Formula, Symmetry, System, Method, Remark, Result
Ni2In3, "P-3m1, No. 164", -, PBEsol+DMFT, -, Sommerfeld coefficient γ 4.635 mJ/(mol K²)
Pt6TlSn, "P4/mmm, No. 123", -, r2SCAN, -, energy above hull (E_hull) 7 meV per atom; cohesion energy 5.17 eV/atom; density of states at the Fermi level 0.53 per eV per atom; unrenormalized Sommerfeld coefficient γ0 10.00 mJ/(mol K²); ρ 18.76 g/cm3; formation energy per atom including spin-orbit coupling -0.207 eV/atom
CuCl3, "C2/m, No. 12", -2.4% uniaxial strain along [001], PBEsol+DMFT, -, Sommerfeld coefficient γ 13.808 mJ/(mol K²)
Mg3Ag2Ga9, "Immm, No. 71", -, r2SCAN, -, energy above hull (E_hull) 46 meV per atom; cohesion energy 2.66 eV/atom; density of states at the Fermi level 0.29 per eV per atom; unrenormalized Sommerfeld coefficient γ0 9.5 mJ/(mol K²); ρ 6.02 g/cm3
Ti4W2In3C3, C2/c, -, r2SCAN, -, energy above hull (E_hull) 60 meV per atom; cohesion energy 5.94 eV/atom; density of states at the Fermi level 0.37 per eV per atom; unrenormalized Sommerfeld coefficient γ0 10.6 mJ/(mol K²); ρ 8.88 g/cm3; formation energy per atom including spin-orbit coupling -0.544 eV/atom
Ba5Sr2Ca, "Pmc21, No. 26", -, r2SCAN, -, energy above hull (E_hull) 25 meV per atom; cohesion energy 1.98 eV/atom; density of states at the Fermi level 1.03 per eV per atom; unrenormalized Sommerfeld coefficient γ0 19.36 mJ/(mol K²); ρ 3.05 g/cm3
BaPt3P3, "Pm-3n, No. 223", -, r2SCAN, -, energy above hull (E_hull) 96 meV per atom; cohesion energy 5.03 eV/atom; density of states at the Fermi level 0.60 per eV per atom; unrenormalized Sommerfeld coefficient γ0 9.94 mJ/(mol K²); ρ 9.37 g/cm3; formation energy per atom including spin-orbit coupling -0.843 eV/atom
BaInGeF, "P4/nmm, No. 129", -, r²SCAN+rVV10, -, energy above hull (E_hull) 0.0 meV per atom; cohesion energy 4.32 eV/atom; density of states at the Fermi level 0.12 per eV per atom; unrenormalized Sommerfeld coefficient γ0 1.16 mJ/(mol K²); ρ 6.03 g/cm3
rock-salt tin monoarsenide (SnAs), "Fm-3m, No. 225", -, "r²SCAN, harmonic", -, edge wavenumber ratio ν_high/ν_low for the first gap in the r2SCAN lattice vibration spectrum (1 in the absence of a gap) 1; vibrational zero-point energy at the r²SCAN level 20.3 meV per atom; phonon entropy at 298 K calculated with r2SCAN 84.8 J/(mol K)
TiPd3Au4, "Immm, No. 71", -, r2SCAN, -, energy above hull (E_hull) 0.0 meV per atom; cohesion energy 4.18 eV/atom; density of states at the Fermi level 0.37 per eV per atom; unrenormalized Sommerfeld coefficient γ0 6.96 mJ/(mol K²); ρ 14.81 g/cm3; formation energy per atom including spin-orbit coupling -0.357 eV/atom
AgZnCrF6, "P-31c, No. 163", -, r²SCAN+U, -, constant-volume heat capacity at 50 K 47.7 J/(mol K); constant-volume heat capacity at 100 K 99.0 J/(mol K); constant-volume heat capacity at 200 K 162.0 J/(mol K); constant-volume heat capacity at 298 K 189.9 J/(mol K); constant-volume heat capacity at 600 K 215.1 J/(mol K); constant-volume heat capacity at 1000 K 220.5 J/(mol K)
Mo6CoRh, Pm-3, -, PBEsol+DMFT, -, Sommerfeld coefficient γ 39.456 mJ/(mol K²)
Ag3MnS4, "I-42m, No. 121", -, r2SCAN, -, energy above hull (E_hull) 103 meV per atom; cohesion energy 3.22 eV/atom; density of states at the Fermi level 0.32 per eV per atom; unrenormalized Sommerfeld coefficient γ0 6.00 mJ/(mol K²); ρ 4.86 g/cm3
ScTi2N3, "C2/m, No. 12", element: Ti, "r²SCAN, harmonic", -, edge wavenumber ratio ν_high/ν_low for the first gap in the r2SCAN lattice vibration spectrum (1 in the absence of a gap) 1.13; vibrational zero-point energy at the r²SCAN level 73.6 meV per atom; phonon entropy at 298 K calculated with r2SCAN 88.2 J/(mol K); average vibrational frequency of Ti (r2SCAN) 254 cm-1; mean force constant of Ti (r2SCAN) 198 N/m; one-dimensional root-mean-square displacement of titanium at 0 K from r2SCAN 0.0391 Å
"glassy In2O3-Ga2O3-Al2O3 (17 mol% Ga2O3 and 16 mol% Al2O3, balance In2O3)", -, -, r²SCAN+rVV10, a learned potential made the glass, phonon entropy Sph (T = 300 K) 2.47 k_B per atom; zero-point energy (ZPE) 66.6 meV per atom
La12Ni2Ir5, C2/m, -, r2SCAN, -, energy above hull (E_hull) 37 meV per atom; cohesion energy 5.41 eV/atom; density of states at the Fermi level 0.79 per eV per atom; unrenormalized Sommerfeld coefficient γ0 35.3 mJ/(mol K²); ρ 8.23 g/cm3; formation energy per atom including spin-orbit coupling -0.543 eV/atom
Mg5Pt, "Pmma, No. 51", -, r2SCAN, -, energy above hull (E_hull) 74 meV per atom; cohesion energy 2.71 eV/atom; density of states at the Fermi level 0.45 per eV per atom; unrenormalized Sommerfeld coefficient γ0 6.36 mJ/(mol K²); ρ 4.09 g/cm3; formation energy per atom including spin-orbit coupling -0.328 eV/atom
GdAuAs2, "Pnma, No. 62", -, r2SCAN, -, energy above hull (E_hull) 68 meV per atom; cohesion energy 4.12 eV/atom; density of states at the Fermi level 0.10 per eV per atom; unrenormalized Sommerfeld coefficient γ0 0.96 mJ/(mol K²); ρ 9.95 g/cm3; formation energy per atom including spin-orbit coupling -0.826 eV/atom
Cu3Sc2InO6, "C2/m, No. 12", -, PBEsol, doubtful: it relaxed to a cell whose proportions differ from the given one's by over 8%, direction-averaged optical dielectric constant 5.814; average linear CTE at 300 K 2.247 ppm/K; Grüneisen γ(300 K) 0.352; molar heat capacity at constant pressure and 300 K 239.9 J/(mol K); entropy at 298.15 K 282.0 J/(mol K); static refractive index n(0) averaged over directions 2.411
HgBiSb, "C2/m, No. 12", -, r²SCAN+rVV10, -, energy above hull (E_hull) 61 meV per atom; cohesion energy 1.98 eV/atom; density of states at the Fermi level 0.22 per eV per atom; unrenormalized Sommerfeld coefficient γ0 1.56 mJ/(mol K²); ρ 9.72 g/cm3; formation energy per atom including spin-orbit coupling 0.072 eV/atom
Sr2CaSbO6, "P21/c, No. 14", -, "r²SCAN, harmonic, at constant volume", -, isochoric heat capacity at 298 K from r2SCAN harmonic lattice dynamics 207 J/(mol K)
VSn2PtS8, "P2/m, No. 10", -3.6% uniaxial strain along [100], PBEsol+DMFT, -, Sommerfeld coefficient γ 26.34 mJ/(mol K²)
Cu2AlS3, "Cc, No. 9", -, r2SCAN, -, energy above hull (E_hull) 3 meV per atom; cohesion energy 4.12 eV/atom; density of states at the Fermi level 0.56 per eV per atom; unrenormalized Sommerfeld coefficient γ0 7.92 mJ/(mol K²); ρ 3.83 g/cm3
Pt2Pd3, I4/mmm, "+1.5% biaxial strain in the (110) plane, other dimensions held", PBEsol+DMFT, -, Sommerfeld coefficient γ 23.680 mJ/(mol K²)
orthorhombic Ti3Sn, -, -, r2SCAN, -, constant-volume heat capacity at 50 K 21.2 J/(mol K); constant-volume heat capacity at 100 K 58.8 J/(mol K); constant-volume heat capacity at 200 K 86.0 J/(mol K); constant-volume heat capacity at 298 K 93.2 J/(mol K); constant-volume heat capacity at 600 K 98.0 J/(mol K); constant-volume heat capacity at 1000 K 99.2 J/(mol K)
CoAu2Ni2, I4mm, -, PBEsol+DMFT, -, Sommerfeld coefficient γ 77.20 mJ/(mol K²)
LuPdCuCd, "F-43m, No. 216", -, r2SCAN, -, energy above hull (E_hull) 82 meV per atom; cohesion energy 3.81 eV/atom; density of states at the Fermi level 0.47 per eV per atom; unrenormalized Sommerfeld coefficient γ0 4.48 mJ/(mol K²); ρ 10.64 g/cm3
Sr2CaCu3O6, "P4/mmm, No. 123", -, r²SCAN+U, -, energy above hull (E_hull) 90 meV per atom; density of states at the Fermi level 0.25 per eV per atom; unrenormalized Sommerfeld coefficient γ0 7.0 mJ/(mol K²); ρ 5.07 g/cm3
Zr4NiZn, "I422, No. 97", -, r2SCAN, -, energy above hull (E_hull) 41 meV per atom; cohesion energy 5.03 eV/atom; density of states at the Fermi level 1.14 per eV per atom; unrenormalized Sommerfeld coefficient γ0 16.14 mJ/(mol K²); ρ 7.08 g/cm3
Rh5Ga2Si, "Pbam, No. 55", -, r2SCAN, -, energy above hull (E_hull) 0.0 meV per atom; cohesion energy 5.37 eV/atom; density of states at the Fermi level 0.42 per eV per atom; unrenormalized Sommerfeld coefficient γ0 7.84 mJ/(mol K²); ρ 10.52 g/cm3
Mg2CoGa3, "Cmcm, No. 63", -, r2SCAN, -, energy above hull (E_hull) 27 meV per atom; cohesion energy 2.95 eV/atom; density of states at the Fermi level 0.35 per eV per atom; unrenormalized Sommerfeld coefficient γ0 4.92 mJ/(mol K²); ρ 5.60 g/cm3
LaPdGaAl2, "Imm2, No. 44", -, r2SCAN, -, energy above hull (E_hull) 66 meV per atom; cohesion energy 4.36 eV/atom; density of states at the Fermi level 0.44 per eV per atom; unrenormalized Sommerfeld coefficient γ0 5.25 mJ/(mol K²); ρ 6.04 g/cm3